YUPd6 in P4/mmm by r²SCAN → density 11.55 g/cm³, energy above competing phases -6 meV/atom, cohesive energy 5.07 eV/atom, states at Fermi level 0.31 per eV per atom
hexagonal Ga$_2$(SeO$_3$)$_3$ (gallium(III) selenite) in P6$_3$/m, hexagonal by HSE06 → calculated band gap 5.67 eV
hexagonal CoAl$_3$ intermetallic in P6$_3$/mmc, hexagonal by r²SCAN → resistivity times mean free path along worst axis 24.6 ×10⁻¹⁶ Ω m²
hexagonal SrHg$_3$ intermetallic in P6$_3$/mmc, hexagonal, neutral Va$_\text{Sr}$ center, Sr-rich limit by r²SCAN → formation energy 2.15 eV
BaCaCuO3 in C2/m by HSE06 → calculated band gap 2.61 eV
cubic boron nitride, Mg$_\text{B}$–Be$_\text{B}$ pair by HSE06 → transition level above valence band (0/-1) 0.55 eV, transition level below conduction band (0/-1) 5.24 eV, transition level above valence band (-1/-2) 1.84 eV, transition level below conduction band (-1/-2) 3.96 eV
PrRu2P2 in I4/mmm, no. 139 by r²SCAN → vibrational free energy (50 K) 40 meV/atom, vibrational free energy (100 K) 37 meV/atom, vibrational free energy (200 K) 21 meV/atom, vibrational free energy (298 K) -5 meV/atom, vibrational free energy (600 K) -126 meV/atom, vibrational free energy (1000 K) -344 meV/atom
trigonal ordered Cd$_{0.75}$Zn$_{0.25}$S$_{0.5}$Te$_{0.5}$ in P3m1, trigonal, neutral Cd$_\text{Te}$ center (next to 4 Cd), 32-atom supercell by r²SCAN → mean outward shift of the defect site's first shell of neighbours -0.017 Å, largest shift of a host atom 0.190 Å
tetragonal LaScSn$_6$ intermetallic in P4/mmm, tetragonal by r²SCAN → interband ε2 (0.5 eV) 107, interband ε2 (0.75 eV) 61, interband ε2 (1 eV) 45, interband ε2 (1.25 eV) 40, interband ε2 (1.5 eV) 34, interband ε2 (2 eV) 24
BaAl2O(BO3)2 in R32, N on O's site, site 18f at 0.03 0.57 0.93 by DD-RSH-CAM → transition level above valence band (+1/0) 2.97 eV, transition level below conduction band (+1/0) 6.28 eV, transition level above valence band (0/-1) 5.38 eV, transition level below conduction band (0/-1) 3.87 eV
RbMnBr3 in P63cm by r²SCAN+U+rVV10 → energy above hull 0.0 meV/atom, density 4.11 g/cm³; vs expt.: RbMnBr3 (CsNiCl3 type, P63/mmc): density = 4 g/cm³ (X-ray diffraction)
orthorhombic Nb$_5$Pt$_3$ intermetallic in Cmmm, orthorhombic by r²SCAN → states at Fermi level with spin-orbit coupling 0.69 per eV per atom, cohesive energy with spin-orbit coupling 6.40 eV/atom
Y6Si2C in P21/c by r²SCAN → volume 25.1 Å³/atom
LaRh5Si2 in Immm, (011) surface, ending in half a plane of La over Rh by r²SCAN → work function 3.27 eV
tetragonal Ba$_2$InO$_3$F in P4/nmm, tetragonal, Va$_\text{F}$ center by HSE06 (remark: further charges may be stable) → transition level above valence band (+1/0) 2.72 eV, transition level below conduction band (+1/0) 0.90 eV, transition level above valence band (0/-1) 3.26 eV, transition level below conduction band (0/-1) 0.36 eV
rhombohedral YI$_3$ (yttrium triiodide) in R$\bar{3}$, rhombohedral, temperature: 300 K by r²SCAN+rVV10 → lattice thermal conductivity (a) 0.92 W/(m K), lattice thermal conductivity (b) 0.92 W/(m K), lattice thermal conductivity (c) 0.43 W/(m K)